DFT results

With r2SCAN with hybrid band edges, we obtain for 4H-SiC with a Pr₀.₆Zr₀.₄O₁.₀₃N₀.₄₄ overlayer (remark: a learned potential made the glass; this method failed a lab check: barrier for electrons; 4f levels left out) an Ec(Pr₀.₆Zr₀.₄O₁.₀₃N₀.₄₄) - Ec(4H-SiC) of -0.152 eV.
Calculations on Pd(001)/TiO₂(001) (anatase type) with r2SCAN+rVV10 with HSE06 band edges yield an electron Schottky barrier of 0.65 eV. In experiments on Pd on TiO2, the Schottky barrier for electrons is 0.67 eV (initial value in air, before hydrogen exposure).
With r2SCAN+rVV10 with HSE06 band edges, we obtain for a cubic TiN(100) contact to tetragonal Ag₂BaGeS₄(001) (remark: this method failed a lab check: a barrier's change between two metals on one substrate) an electron Schottky barrier of 0.0282 eV and a hole Schottky barrier of 1.60 eV.
Calculations on a cubic HfN(100) contact to hexagonal Sc₂O₂S(0001) with r2SCAN+rVV10 with HSE06 band edges (remark: this method failed a lab check: a barrier's change between two metals on one substrate) yield an electron Schottky barrier of 0.434 eV and a hole Schottky barrier of 2.81 eV.
Calculations on a hexagonal TaSi₂(101̄0) contact to orthorhombic BaB₂Se₆(001) with r2SCAN+rVV10 with HSE06 band edges (remark: this method failed a lab check: a barrier's change between two metals on one substrate) yield an electron Schottky barrier of 1.52 eV and a hole Schottky barrier of 1.07 eV.
Calculations on an YSi/Si(111) stack, with interfacial C with r2SCAN with HSE06 band edges (remark: this method failed its lab check) yield an electron Schottky barrier of 0.39 eV and a hole Schottky barrier of 0.73 eV.
Calculations on a cubic LaZn(100) contact to α-SrBr₂(001) with r2SCAN+rVV10 with HSE06 band edges (remark: this method failed a lab check: a barrier's change between two metals on one substrate) yield an electron Schottky barrier of 2.02 eV and a hole Schottky barrier of 3.49 eV.
Calculations on a TiAl/diamond(111) stack with r2SCAN with HSE06 band edges (remark: this method failed its lab check) yield an electron Schottky barrier of 4.05 eV and a hole Schottky barrier of 1.25 eV.
With r2SCAN+rVV10 with HSE06 band edges, we obtain for a tetragonal SrNb₄O₆(001) contact to orthorhombic Si₂N₂O(010) (remark: this method failed a lab check: a barrier's change between two metals on one substrate) an electron Schottky barrier of 2.54 eV and a hole Schottky barrier of 4.11 eV.
With r2SCAN+rVV10 with HSE06 band edges, we obtain for a tetragonal FePd(001) contact to B1 MgO(100) (remark: this method failed a lab check: a barrier's change between two metals on one substrate) an electron Schottky barrier of 3.72 eV and a hole Schottky barrier of 2.97 eV.
With r2SCAN with HSE06 band edges, we obtain for a Nb₃Ir/In₂AsP(001) stack (remark: this method failed its lab check) an electron Schottky barrier of 0.00 eV and a hole Schottky barrier of 0.75 eV.
Calculations on Cu(111)/HfO₂(1̄11) (baddeleyite type) with r2SCAN+rVV10 with HSE06 band edges yield an electron Schottky barrier of 2.09 eV.
With r2SCAN+rVV10 with HSE06 band edges, we obtain for Au(001) on LaOBr(001) (matlockite structure) an electron Schottky barrier of 2.04 eV.
With r2SCAN with HSE06 band edges, we obtain for a Re₃B/CdS(0001) stack (remark: this method failed its lab check) an electron Schottky barrier of -0.23 eV and a hole Schottky barrier of 2.39 eV.
Calculations on Pnma Co2Si(001) on R-3m B6As(10-11) with r2SCAN+rVV10 with HSE06 band edges (remark: this method failed a lab check: a barrier's change between two metals on one substrate) yield an electron Schottky barrier of 1.58 eV and a hole Schottky barrier of 1.81 eV.
With r2SCAN with hybrid band edges, we obtain for GaN with a Si₀.₆Nb₀.₄O₁.₆N₀.₄ overlayer (remark: a learned potential made the glass; this method failed a lab check: barrier for electrons) an Ec(Si₀.₆Nb₀.₄O₁.₆N₀.₄) - Ec(GaN) of 1.511 eV.
With r2SCAN with HSE06 band edges, we obtain for ZrGa on GaSb(001) (remark: this method failed its lab check) an electron Schottky barrier of 0.36 eV and a hole Schottky barrier of 0.17 eV.
Calculations on Nb3Os on SiGe(110) with r2SCAN with HSE06 band edges (remark: this method failed its lab check) yield an electron Schottky barrier of 0.60 eV and a hole Schottky barrier of 0.44 eV.
With r2SCAN+rVV10 with HSE06 band edges, we obtain for Fm-3m ScSe(100) on Pnma Ca2GeO4(100), fit 2 (remark: this method failed a lab check: a barrier's change between two metals on one substrate) an electron Schottky barrier of 0.483 eV and a hole Schottky barrier of 4.97 eV.
Calculations on P63/mmc Mo2GaC(0001) on I41/a CaMoO4(101) with r2SCAN+rVV10 with HSE06 band edges (remark: this method failed a lab check: a barrier's change between two metals on one substrate) yield an electron Schottky barrier of 0.49 eV and a hole Schottky barrier of 4.33 eV.
Calculations on a TaGe₂/ZnS(110) stack with r2SCAN with HSE06 band edges (remark: this method failed a lab check: a barrier's change between two contacts on one III–V crystal; this method failed a lab check: a barrier's change between two nitrides or other such compounds on Si or Ge) yield an electron Schottky barrier of 1.70 eV and a hole Schottky barrier of 1.66 eV.
Calculations on I41/amd Sn(100) on Ia-3 Gd2O3(110) with r2SCAN+rVV10 with HSE06 band edges (remark: this method failed a lab check: a barrier's change between two metals on one substrate; 4f levels left out) yield an electron Schottky barrier of 1.75 eV and a hole Schottky barrier of 3.64 eV.
Calculations on a delafossite PtCoO₂(112̄0) contact to rhombohedral CuAlO₂(112̄0), lattice match 2 with r2SCAN+rVV10 with HSE06 band edges (remark: this method failed a lab check: a barrier's change between two metals on one substrate) yield an electron Schottky barrier of 2.17 eV and a hole Schottky barrier of 1.32 eV.
Calculations on the Ru(101̄1)–ML MoSi₂N₄ interface with r2SCAN+rVV10 with HSE06 band edges (remark: this method failed a lab check: a barrier's change between two contacts, against spectra) yield an electron Schottky barrier of 0.0800 eV and a hole Schottky barrier of 2.30 eV.